{"formula": "K2PdHgH6", "sg": "Fm-3m, #225", "xc": "r2SCAN", "field gradient Vzz (K) [×10²¹ V/m²]": 0.00, "field gradient Vzz (Pd) [×10²¹ V/m²]": 0.00, "field gradient Vzz (Hg) [×10²¹ V/m²]": 0.00, "field gradient Vzz (H) [×10²¹ V/m²]": 0.98, "field gradient's asymmetry (H)": 0.00, "quadrupole coupling size (H) [MHz]": 0.068}
{"formula": "C14H14CdN4S2", "sg": "P2_1/c, #14", "xc": "r2SCAN+rVV10", "distance to the next valence band [eV]": 0.07}